First-principles data

compound	space group	system	functional	remark	result
Ga2GeSe	I-42d	Se vacancy, in the growth that favours it most	r2SCAN with HSE06 band edges	further charges may be stable	formation energy with Fermi level at valence band top (charge +2) 1.18 eV; formation energy with Fermi level at valence band top (charge +1) 1.79 eV; formation energy with Fermi level at valence band top (charge 0) 2.00 eV; formation energy with Fermi level at valence band top (charge -1) 3.12 eV; formation energy with Fermi level at valence band top (charge -2) 3.94 eV; formation energy with Fermi level at valence band top (charge -3) 5.63 eV
Sb$_{2}$SiTe$_{4}$	No. 166	Cu in an interstitial position	a hydrogen-like model (on r2SCAN+rVV10's band mass)	a hydrogen-like estimate	defect's donor level, below the conduction-band bottom 0.00 eV; defect's deepest level, from the nearer band edge 0.00 eV
Pb3Hg2S2Te3	Cm	-1.6% uniaxial strain along [010]	DFT-PBEsol	-	energy relative to the unstrained cell 0.984 meV/atom; uniaxial stress, positive in tension -0.665 GPa
Tb$_{3}$WO$_{6}$(BO$_{3}$)	No. 173	Si incorporated on the B sublattice, under the most favorable growth conditions for the defect	r2SCAN with HSE06 band edges	-	formation energy with Fermi level in mid gap 1.72 eV
zirconium telluride (ZrTe)	No. 129	(001) in-plane biaxial strain of +1.2%	rVV10	without LO-TO splitting	highest zone-center phonon frequency 187 cm-1
Hf$_{3}$Te$_{2}$(001)/CdTe(110) stack	-	-	r2SCAN+rVV10	this method failed a lab check: work of separation	work of separation 0.23 J/m²
intermetallic Ca$_{2}$Rh$_{5}$Ga$_{2}$Sn	No. 127	-	DFT (r2SCAN)	-	formation energy -0.67 eV/atom
Sr2Ni5B4	C2/m	-	DFT (r2SCAN)	-	elastic constant (C11) 250 GPa; elastic constant (C12) 81.5 GPa; elastic constant (C13) 79.1 GPa; elastic constant (C22) 213 GPa; elastic constant (C23) 72.1 GPa; elastic constant (C33) 214 GPa
C8H12N2O4	P-1	-	r2SCAN+rVV10	-	electrons per atom (filled shells, N 2p) 3.6; band centre from the valence band top (filled shells, N 2p) -4.12 eV
lanthanum aluminum lead germanide (La$_{2}$Al$_{2}$Pb$_{3}$Ge)	No. 156	+0.8% uniaxial strain parallel to [11$\bar{2}$0]	DFT-PBEsol	-	calculated band gap 0.00 eV
intermetallic Pd$_{8}$PtAl$_{2}$	No. 12	-	DFT (r2SCAN)	-	mean Bader charge (Pd) -0.46 e; mean Bader charge (Pt) -0.28 e; mean Bader charge (Al) 1.97 e
Mg2FeF6	P42/mnm	-	hybrid DFT (HSE06)	-	calculated least direct gap 4.41 eV